Crystal, Symmetry, Functional, Result
NiCu4Au, C2/m, r2SCAN meta-GGA, cell volume (Z = 2) 147.8 Å³; volume per atom 12.32 Å³
YNbO4, P2/c, HSE06 hybrid DFT, cell volume (Z = 2) 145.8 Å³; volume per atom 12.15 Å³
Ca4BiTe2Br, P2, PET-OMat-S+D3(BJ) (machine-learned potential), cell volume 497.3 Å³; number of atoms in the cell 16
PtCuPTe2, Cmc2_1, DFT (PBEsol), cell volume 422.2 Å³; number of atoms in the cell 20; volume per atom 21.11 Å³